Calculated properties

At the r2SCAN+rVV10 level, alpha-Sr2VO4 (space group I4/mmm) (remark: other calculations of this phase find no net moment) shows a total magnetic moment per formula unit of 1.00 μB.